Computed values

orthorhombic TlKBr₄ in Pnna | r²SCAN+rVV10 | electric field gradient Vzz at K -0.30 ×10²¹ V/m² | ηQ(K) 0.83 | K quadrupolar coupling constant CQ (absolute value) 0.436 MHz | maximum potassium nuclear quadrupole resonance (NQR) frequency 0.241 MHz | electric field gradient Vzz at Tl -8.77 ×10²¹ V/m² | ηQ(Tl) 0.55